Simulation summary

At the r²SCAN+rVV10, corrected for spin-orbit coupling level, alpha-SnS (Pnma) shows a formation energy of -0.51 eV/atom. In experiments on SnS (Pnma), the formation enthalpy is -100 kJ/mol (298 K).
At the r²SCAN+U level, FePbTlF₆ (P3) shows an electron density of states mass of 27 m_e, an effective density of conduction states at 300 K of 3.5e+21 per cm³, a distance to the next conduction band of its spin of 0.01 eV, a hole mass of 3.6 m_e, a hole density of states mass of 4.8 m_e and an effective density of valence states at 300 K of 2.6e+20 per cm³.
At the r2SCAN level, Ga₂SrBa₂ (P3̄m1) shows a reflectance (450 nm) of 55 %, a reflectance (550 nm) of 58 %, a reflectance (633 nm) of 58 % and a reflectance (650 nm) of 60 %.
According to r2SCAN, TaGe (Pnma) has a volume of 16.6 Å³/atom.
According to r2SCAN, amorphous zirconium-niobium-boron (67 at.% Zr, 11 at.% Nb and 22 at.% B) (remark: a learned potential made the glass) has a density of 6.49 g/cm³.
According to r2SCAN, Ir₂MgLa₂ (P4/mbm) has a reflectance (450 nm) of 56 %, a reflectance (550 nm) of 57 %, a reflectance (633 nm) of 58 % and a reflectance (650 nm) of 59 %.
At the HSE06+SOC level, electrons in C8H4O4Sn (C2) shows a Seebeck coefficient at 900 K (doping 1e+18 per cm³) of -738 μV/K, a Seebeck coefficient at 900 K (doping 1e+19 per cm³) of -539 μV/K, a Seebeck coefficient at 900 K (doping 1e+20 per cm³) of -341 μV/K and a Seebeck coefficient at 900 K (doping 1e+21 per cm³) of -143 μV/K.
At the r2SCAN level, Ga₂Ti₄VTa (I4/mmm) (under biaxial strain of +2% in the (001) plane, other dimensions fixed) (remark: without LO-TO splitting) shows a highest zone-center phonon frequency of 263 cm-1.
According to HSE06, Y₂C₃N₆ (C2/m) ([010] axis strained uniaxially by +2%) has a computed band gap of 3.72 eV.
According to r²SCAN+rVV10, 1L SnS₂ on a Bi(011̄2) electrode has a unrelaxed work of separation of 0.338 J/m², a spacing of 3.39 Å and a work function of the contact of 4.29 eV.
According to r2SCAN, Sr2Zn6Si3 (P-62m) has a bulk modulus of 68 GPa.
According to r²SCAN+rVV10, AgGeTeSe (P4mm) has a volume of 24.2 Å³/atom.
According to r²SCAN+U, V₆PbO₁₁ (Cc) has a hole mass (at 2° from the normal to the bc plane) of 4.5 m_e, a hole mass (along b) of 15 m_e and a hole mass (at 2° from c) of 25 m_e.
At the r²SCAN+rVV10 level, non-crystalline germanium-tellurium (33 at.% Ge and 67 at.% Te) (remark: a learned potential made the glass) shows a density of 5.43 g/cm³.
At the r2SCAN level, H-type La₂Si₂O₇ shows a specific heat at 300 K of 0.437 J/(g K).
According to HSE06, PdAg₂Br₈ (C2/m) has a computed least direct gap of 1.46 eV and a computed band gap with spin-orbit coupling of 1.27 eV.